According to r²SCAN shifted to the HSE06 gap, KIr(HF₂)F₄ [P1, #1] has a calculated E_onset − Eg of 0.02 eV, an E_onset (direct absorption, α = 10/μm) of 5.60 eV, a direct contribution to the absorption coefficient at 589 nm of 0.00 per μm and a photovoltaic efficiency limit of a 0.5 μm film from direct optical transitions of 5.1 %.
According to r²SCAN shifted to the HSE06 gap, SrAgPuS3 [Cmcm] has a calculated E_onset − Eg of 0.43 eV, an E_onset (direct absorption, α = 10/μm) of 3.78 eV, a direct contribution to the absorption coefficient at 589 nm of 0.53 per μm and a photovoltaic efficiency limit of a 0.5 μm film from direct optical transitions of 14.8 %.